Calculated properties

Task: estimate the r2SCAN result for Ta7Ru6B8 in P6/m.
Answer: conventional cell volume 243.8 Å³, number of formula units Z 1 and volume per atom 11.61 Å³

Task: estimate the PET-OMat-S (machine-learned potential) result for Ti2CN in P3m1.
Answer: cell volume 118.9 Å³ and number of formula units Z 3

Q: What does r2SCAN give for KTa(AsO4)2 in R-3?
A: The cell volume (hexagonal axes) is 576.0 Å³, the number of atoms in the cell is 36 and the volume per atom is 16.00 Å³.

Q: What does PBE give for Pt4SiGe3 in R3?
A: The unit cell volume (hexagonal axes) is 392.0 Å³, the number of formula units Z is 3 and the volume per atom is 16.33 Å³.

Task: estimate the LDA result for ordered BaZn0.5Cd0.5 in Imm2 (remark: doubtful: it relaxed to a cell whose proportions differ from the given one's by over 8%).
Answer: cell volume V 238.6 Å³, number of atoms in the cell 8 and volume per atom 29.83 Å³

Task: estimate the rSCAN result for Cu2SeTe in I-42d.
Answer: unit cell volume (16 atoms) 359.0 Å³

Q: What does PBEsol give for WTiSiGe in Pmm2?
A: The unit cell volume (Z = 2) is 119.6 Å³ and the volume per atom is 14.95 Å³.

Task: estimate the PBE result for TaAs in Fm-3m.
Answer: unit cell volume 146.4 Å³ and number of atoms in the cell 8

Q: What does r2SCAN give for Dy3Si2O6Cl5 in C2/m?
A: The cell volume is 1237 Å³ and the number of atoms in the cell is 64.

Task: estimate the r2SCAN+D3(BJ)-ATM result for RbReCl6 in R-3.
Answer: cell volume (hexagonal axes, 24 atoms) 628.3 Å³

Q: What does SevenNet-l3i5 (machine-learned potential) give for Ba2TaNbO7 in Amm2?
A: The unit cell volume is 678.5 Å³ and the number of atoms in the cell is 44.

Task: estimate the LDA result for Tl in Im-3m.
Answer: cell volume 54.03 Å³ and number of atoms in the cell 2

Task: estimate the r2SCAN result for MgPd4Zn2Ge in P4/mmm.
Answer: unit cell volume (8 atoms) 116.6 Å³ and volume per atom 14.57 Å³

Q: What does HSE06 give for ordered ScAs0.125P0.375Sb0.5 in I4/mmm?
A: The cell volume V is 712.6 Å³, the number of atoms in the cell is 32 and the volume per atom is 22.27 Å³.

Task: estimate the MACE-MPA-0 (machine-learned potential) result for La2RhSe in P4/mmm.
Answer: unit cell volume 109.9 Å³ and number of formula units Z 1

Q: What does r2SCAN give for YScPd2 in P4/mmm?
A: The unit cell volume (Z = 1) is 78.44 Å³ and the volume per atom is 19.61 Å³.

Q: What does LDA give for Cs2Al2As2S in C2/m?
A: The volume of the conventional unit cell (Z = 2) is 388.1 Å³.

Task: estimate the r2SCAN result for Pt4Ag in I4/m.
Answer: cell volume (Z = 2) 156.0 Å³ and volume per atom 15.60 Å³

Q: What does r2SCAN+rVV10 give for ThOsI in P63/mmc?
A: The unit-cell volume is 374.9 Å³ and the number of formula units Z is 4.

Q: What does r2SCAN+rVV10 give for SnAs3 in R-3m?
A: The unit cell volume (hexagonal axes, Z = 6) is 571.7 Å³ and the volume per atom is 23.82 Å³.

Q: What does r2SCAN give for Na4Bi2HgO8 in P-1?
A: The unit cell volume (15 atoms) is 216.8 Å³ and the volume per atom is 14.45 Å³.

Q: What does HSE06 give for Ti3MoSi2Ge2 in Pmm2?
A: The unit cell volume is 121.4 Å³, the number of formula units Z is 1 and the volume per atom is 15.18 Å³.

Q: What does GFN1-xTB (tight binding) give for ordered Al0.5Ga0.5As in P3m1?
A: The volume of the unit cell is 182.5 Å³, the number of atoms in the cell is 8 and the volume per atom is 22.81 Å³.

Q: What does r2SCAN give for WGe2 in I4/mmm?
A: The unit cell volume (6 atoms) is 90.30 Å³.